DFT-HSE06 predicts that the S-S pair (S_P–S_P) in gallium phosphide GaP has a binding energy (positive if they attract) (S_P(+1) + S_P(+1) → S_P–S_P(+2)) of -0.33 eV.